{"formula": "cubic ZnGa2O4(100)/tetragonal Zn3P2(001) interface", "xc": "r2SCAN+rVV10", "shortest nearest-neighbor distance across the interface [angstrom]": 1.90}
{"formula": "orthorhombic Ni3B(011)/cubic La2Hf2O7(110) interface", "xc": "r2SCAN+rVV10", "shortest nearest-neighbor distance across the interface [angstrom]": 1.93, "interface dipole Δ [eV]": 1.69}